First-principles data

With PBEsol, fully quasi-harmonic, we obtain for LiCuAl intermetallic [P-62m] a mean linear thermal expansion at 300 K in the full quasi-harmonic approximation by PBEsol of 21.8 10⁻⁶/K. With r2SCAN meta-GGA, we obtain for MnRh3N [Pm-3m] a largest atomic moment of 4.34 μB, a magnetisation of 1.07 T, a size of the spin polarisation at Fermi level of 1 % and a lead of parallel spins over the best other order of 50 meV per magnetic atom. Calculations on the (111) C15 SmRu2 surface with RPBE yield an adsorption energy of whole N2 in RPBE of -0.60 eV. Calculations on Si, doped with 10^18.5 cm⁻³ B, grown at 1200 °C with HSE (25% exact exchange in Si, 33% in Ge) defect energies with mass action yield a log10 of the holes per cm³ of 18.50 and a supersaturation of -0.448 eV. With DFT (PBE), we obtain for edgarite (FeNb3S6) [P6322] an energy of formation of -1.05 eV/atom. With r2SCAN meta-GGA, we obtain for the nickel copper antimonide NiCuSb [P4/nmm] an energy of formation of -0.09 eV/atom. Calculations on the potassium iron oxide K2FeO3 [Pbcn] with r2SCAN+U yield a volume of 15.4 Å³/atom. With r2SCAN meta-GGA, we obtain for delafossite silver cobalt oxide [R-3m] a bulk modulus of 188 GPa. With r2SCAN meta-GGA, we obtain for CaNi2B2N [I4/mmm] an energy of formation of -0.74 eV/atom. With r2SCAN, at 0 K, by one route, we obtain for the holmium bismuth cadmium oxide HoBiCd2O6 [R3] a spontaneous polarisation of 47.6 μC/cm². Calculations on SrPo6Te2 [P2_1] with r2SCAN meta-GGA yield an energy of formation of -0.43 eV/atom. Calculations on Ca4SbAsO [I4mm] with r2SCAN meta-GGA yield an electronic permittivity of 7.22, a lowest optical vibration at Γ of 91 cm⁻¹, a highest vibration at Γ, with the longitudinal shift of 422 cm⁻¹ and a mean frequency of the polar vibrations of 137 cm⁻¹. With PBEsol+D3, we obtain for cesium auride [Pm-3m] (-3.6% strain along [001], no Poisson relaxation) a hole mass (harmonic mean over directions) of 0.098 m_e. With r2SCAN+U+rVV10, we obtain for the nickel manganese bromide NiMnBr4 [P2_12_12] a volume of 24.4 Å³/atom. With r2SCAN with spin-orbit coupling, we obtain for HfSeS [P3m1] a Rashba coefficient of the valence edge in r2SCAN of 0.00 eV Å and a valley splitting of the valence edge in r2SCAN of 0.000 meV. Calculations on Cs3Tl2In intermetallic [I4/mmm] with DFT (PBE) yield a density of 4.21 g/cm³, an energy above competing phases of 58 meV/atom, a cohesive energy of 1.49 eV/atom and a states at Fermi level of 0.05 per eV per atom. Calculations on a neutral In vacancy (V_In) (site 2 of 4) in ordered In0.8Ga0.2As [Cm] (vs. pure elements, 30 atoms/cell) with PET-MAD-S 1.6 (machine-learned potential) yield a defect formation energy of 3.91 eV. With r2SCAN meta-GGA, we obtain for the titanium tungsten nitride TiWN2 [P-6m2] (at the lattice parameters of HfWN2) (remark: without LO-TO splitting) a top optical phonon of 565 cm-1. With PBEsol, at 300 K with vibrations, we obtain for LaRuGeSi2 [I4mm] a volume at 300 K with vibrations by PBEsol of 18.44 Å³ per atom. With HSE06 hybrid DFT, we obtain for the strontium aluminum telluride SrAl2Te4 [I422] an energy of formation of -1.00 eV/atom. Calculations on RbKIn2Se4 [P4/mcc] with r2SCAN+rVV10 yield a density of 4.83 g/cm³, an energy above competing phases of 1 meV/atom and a cohesive energy of 3.34 eV/atom. With r2SCAN meta-GGA, we obtain for Na5Li2Hg intermetallic [P4/mmm] a density of 2.33 g/cm³, an energy above competing phases of 32 meV/atom, a cohesive energy of 1.22 eV/atom and a states at Fermi level of 0.38 per eV per atom. Calculations on the bismuth antimonide Bi2Sb [P-3m1] with r2SCAN meta-GGA yield a net moment of 0.00 μB/atom. With r2SCAN meta-GGA, we obtain for the magnesium palladium chloride MgPdCl4 [P-1] an energy of formation of -1.30 eV/atom.